Calculated properties

- triclinic Bi4Fe2O9 (P1): r2SCAN+rVV10 unit-cell volume (Z = 3) 700.6 Å³
- tetragonal C2TaTi (P4/mmm): DFT (PBE) unit-cell volume (4 atoms) 42.51 Å³